Simulation summary

formula & space group & functional & resistivity at 300 K (a) [μΩ cm] & resistivity at 300 K (c) [μΩ cm] \\
\hline
delta-Al3Ni2 & P-3m1 & r²SCAN & 4.5 & 6.5 \\
IrRuBaGe2 & I-4m2 & r²SCAN & 34 & 15 \\